DFT results

Crystal	Theory	Remark	Result
Al(111) on CaMgC$_2$O$_6$(10$\bar{1}$1)	r²SCAN+rVV10	this method failed a lab check: work of separation	interfacial work of separation 0.363 J/m^2
CaS(100) on BaHfN$_2$(001)	r²SCAN+rVV10	-	interfacial work of separation 1.12 J/m^2; shortest interatomic distance across the interface 2.79 Å; dipole-induced potential shift at the interface 2.24 eV
ferroelectric orthorhombic HfO$_2$(100) on zinc-blende BN(100), coincidence cell 2	r²SCAN+rVV10	-	interfacial work of separation 4.80 J/m^2; shortest interatomic distance across the interface 1.54 Å; dipole-induced potential shift at the interface -2.96 eV
W$_2$C(010) on ZrS$_3$(001)	r²SCAN+rVV10	this method failed a lab check: work of separation	interfacial work of separation 2.56 J/m^2
Ir(111) on TiN(001)	r²SCAN+rVV10	-	interfacial work of separation 3.00 J/m^2; min(W$_{sep}$, 2γ_metal) 3.00 J/m^2; θ$_c$ 88 degrees; interlayer distance at the interface 2.23 Å
Zr(0001) on CaF2(110) (fluorite structure)	r²SCAN+rVV10	this method failed a lab check: a work of adhesion's change between two substrates	interfacial work of separation 0.970 J/m^2; min(W$_{sep}$, 2γ_metal) 0.975 J/m^2; θ$_c$ 120 degrees
Zr$_3$O(0001) on MoP(0001)	r²SCAN+rVV10	-	interfacial work of separation 5.94 J/m^2; shortest interatomic distance across the interface 2.64 Å; CPD -1.37 eV
RuB$_2$(100) on Nb(111)	r²SCAN+rVV10	-	interfacial work of separation 4.43 J/m^2; shortest interatomic distance across the interface 2.36 Å; CPD 1.26 eV
Ti$_5$Si$_3$(10$\bar{1}$1) on tetragonal PbTiO$_3$(100)	r²SCAN+rVV10	this method failed a lab check: work of separation	interfacial work of separation 2.78 J/m^2
R-3m SmSI(0001) on Cmce P(010)	r²SCAN+rVV10	-	interfacial work of separation 0.23 J/m^2; shortest interatomic distance across the interface 3.68 Å; dipole-induced potential shift at the interface -0.13 eV
Ru(0001) on IrO$_2$(101)	r²SCAN+rVV10	this method failed its lab check	interfacial work of separation 3.44 J/m^2; min(W$_{sep}$, 2γ_metal) 3.44 J/m^2; θ$_c$ 87 degrees
K(110) on Al-terminated V$_2$AlC(0001)	r²SCAN+rVV10	-	interfacial work of separation 0.850 J/m^2; min(W$_{sep}$, 2γ_metal) 0.265 J/m^2; θ$_c$ 0 degrees; interlayer distance at the interface 3.15 Å
Li(110) on V$_8$N(210), coincidence cell 4	r²SCAN+rVV10	-	interfacial work of separation 1.97 J/m^2; shortest interatomic distance across the interface 2.70 Å; CPD -0.961 eV
F-43m TaRuSb(100) on Pm-3m SrTiO3(100)	r²SCAN+rVV10	-	interfacial work of separation 1.68 J/m^2; shortest interatomic distance across the interface 1.91 Å; dipole-induced potential shift at the interface 0.22 eV
Sb(0001) on SiSe$_2$(100)	r²SCAN+rVV10	this method failed a lab check: work of separation	interfacial work of separation 0.15 J/m^2
RbI(110) on rhombohedral Al$_2$O$_3$(01$\bar{1}$2), coincidence cell 2	r²SCAN+rVV10	-	interfacial work of separation 0.321 J/m^2; shortest interatomic distance across the interface 2.91 Å; dipole-induced potential shift at the interface -0.805 eV
ThS$_2$(001) on WSe$_2$(0001)	r²SCAN+rVV10	-	interfacial work of separation 0.373 J/m^2; shortest interatomic distance across the interface 3.24 Å; dipole-induced potential shift at the interface 0.864 eV
P21/c Pd7Se2(001) on I4/mmm SrGa4(101)	r²SCAN+rVV10	-	interfacial work of separation 3.06 J/m^2; shortest interatomic distance across the interface 2.40 Å; CPD 0.40 eV
rhombohedral Ga$_2$O$_3$(0001) on WS$_2$(0001)	r²SCAN+rVV10	-	interfacial work of separation 0.478 J/m^2; shortest interatomic distance across the interface 2.74 Å; dipole-induced potential shift at the interface 0.629 eV
Sb(01$\bar{1}$5) on RuS$_2$(100)	r²SCAN+rVV10	this method failed a lab check: work of separation	interfacial work of separation 0.70 J/m^2
RbErO$_2$(0001) on cubic HfO$_2$(111)	r²SCAN+rVV10	-	interfacial work of separation 0.244 J/m^2; shortest interatomic distance across the interface 3.35 Å; dipole-induced potential shift at the interface -1.17 eV
Sn(110) on YNi$_2$(110)	r²SCAN+rVV10	-	interfacial work of separation 2.87 J/m^2; shortest interatomic distance across the interface 2.46 Å; CPD 0.510 eV
P-3m1 CaMg2Bi2(0001) on Pm-3m BaSnO3(110)	r²SCAN+rVV10	-	interfacial work of separation 1.31 J/m^2; shortest interatomic distance across the interface 1.90 Å
RuAl(110) on WO$_3$(001)	r²SCAN+rVV10	this method failed its lab check	interfacial work of separation 0.98 J/m^2; min(W$_{sep}$, 2γ_metal) 0.98 J/m^2; θ$_c$ 130 degrees